Computed values

HgGeBi2 (I-42d), +1.6% strain applied along the [110] axis by GGA-PBEsol => average volume per atom 34.6 Å3/atom
BaSrLaBiO6 (Cm) by HSE06 hybrid DFT => average volume per atom 16.4 Å3/atom
Ti2CoPb (F-43m) by DFT-LDA => average volume per atom 15.5 Å3/atom
calcium mercury fluoride (Ca2HgF6) (Immm) by r2SCAN meta-GGA => average volume per atom 13.7 Å3/atom
LaNiCuGa2 intermetallic (P4/nmm) by r2SCAN meta-GGA => average volume per atom 17.8 Å3/atom
Sn3Ge5 (P-4m2) by HISS => average volume per atom 26.7 Å3/atom
CdSiN2 (I-42d), at 20 GPa by PET-OMat-S (machine-learned potential) => average volume per atom 11.0 Å3/atom
LaScGaAl intermetallic (F-43m) by r2SCAN meta-GGA => average volume per atom 23.1 Å3/atom
BaGe(IO3)6 (R3) by r2SCAN meta-GGA => average volume per atom 15.6 Å3/atom
BaPd2Ga intermetallic (R-3m) by GGA-PBEsol => average volume per atom 23.0 Å3/atom
gold copper bromide (AuCuBr6) (R-3) by HISS => average volume per atom 26.9 Å3/atom
strontium erbium gallium sulfide (Sr2ErGaS5) (Cmc21) by r2SCAN meta-GGA => average volume per atom 23.8 Å3/atom